crystal  symmetry  case  functional  remark  result
MnInCr4S8  F-43m  at 300 K  DFT (r2SCAN)  -  3rd-order/2nd-order force ratio in percent for thermal displacements with classical statistics 18; 4ph percentage of the scattering rate of heat-carrying modes 4; off-diagonal contribution to lattice thermal conductivity in percent 2
Ca6CuAg2  Immm  -  DFT (r2SCAN)  -  ħω_p 2.57 eV; root mean square (RMS) electron velocity on the Fermi surface 3.08 ×10⁵ m/s; product of electrical resistivity ρ and carrier mean free path λ 25.0 ×10⁻¹⁶ Ω m²; lowest plasma frequency ω_p 2.51 eV; Drude plasma energy (maximum over directions) 2.67 eV; resistivity–mean free path product along the best axis 23.4 ×10⁻¹⁶ Ω m²
monoclinic MgZr2Se4  P2/m  -  DFT (r2SCAN)  -  Mg–Se nearest-neighbor distance 2.70 angstrom; Zr–Se nearest-neighbor distance 2.71 angstrom
cubic VW  Pm-3m  -  DFT (r2SCAN)  -  magnetization M 0.00 μB/atom
2H-SnS2  P-3m1  substitutional Ga on the Sn site (Ga_Sn)  r²SCAN+rVV10 with HSE06 band edges  -  zero-phonon line (ZPL) for electron capture at q = 0 1.53 eV; d_FC (electron capture, initial charge state 0) 0.53 eV; ⟨ħω⟩ (e⁻ capture, initial q = 0) 24 meV; lower limit of the Huang-Rhys parameter for electron capture at q = 0 21.8; classical nonradiative multiphonon (NMP) barrier for electron capture in charge state 0 0.47 eV; PL peak position for radiative electron capture by the 0 charge state 0.99 eV
MgInH5  Immm  -  DFT (r2SCAN)  -  average volume per atom 12.0 Å³/atom
monoclinic C8H12MnN10O2  Cc  (010) facet, outermost layer H, subsurface H, 2 H, C2N (out of C2ON3), N, H, C, CN, H, ON2 (out of C2ON3) and H, from the bulk band edges  r²SCAN+rVV10  -  surface ionization energy 4.44 eV
glassy As33Ge32Se35  -  -  r²SCAN+rVV10  a learned potential made the glass  clamped-ion relative permittivity 11.9; ε_s 18.4
MnSc2ZrS6  R3  -  DFT (r2SCAN)  -  mean atoms-in-molecules (AIM) charge on Mn 1.32 e; mean atoms-in-molecules (AIM) charge on Sc 1.89 e; mean atoms-in-molecules (AIM) charge on Zr 2.21 e; mean atoms-in-molecules (AIM) charge on S -1.22 e
monoclinic C2H13B11KNO  C2/m  -  r²SCAN+rVV10  -  electron effective mass m* 5.40 m₀
triclinic Ba2ZnSc(BO3)3  P-1  -  DFT (r2SCAN)  -  C24 -0.7 GPa; C25 6.4 GPa; C26 33.2 GPa; C34 17.3 GPa; C35 18.4 GPa; C36 12.5 GPa
monoclinic AgSn2Se3  C2/m  C2/m-ordered  WC  doubtful: it includes the strain energy of another functional's geometry  ΔE vs. Immm order 1.812 meV/atom
Ti6PdCd  Pm-3  -  hybrid DFT (HSE06)  -  formation energy per atom -0.14 eV/atom
hexagonal Hf3Ti2B8N  P-6m2  -  DFT (r2SCAN)  -  average volume per atom 9.6 Å³/atom
orthorhombic Ni2RhTe4  Imma  -  DFT (r2SCAN)  -  ratio of absorption cross-section to particle volume for a small sphere suspended in water at wavelengths of 400 to 700 nm 19 μm²/μm³; ratio of absorption cross-section to particle volume for a small sphere suspended in water at wavelengths of 700 to 1350 nm 6.0 μm²/μm³
rhombohedral Sr2N  R-3m  -  r²SCAN+rVV10  -  bare intraband plasma frequency ħω_p 2.62 eV; lowest of the three principal unscreened plasma energies 1.00 eV; lowest-energy plasmon 1.27 eV; interband absorption edge 1.54 eV; width of the transparent region above the plasmon frequency 0.27 eV; solar absorptivity of the opaque material 69 %